First-principles data

When RbPbO(BO3) in Pnma is calculated with DFT-r2SCAN, the conventional cell volume is 416.4 Å³ and the number of atoms in the cell is 28.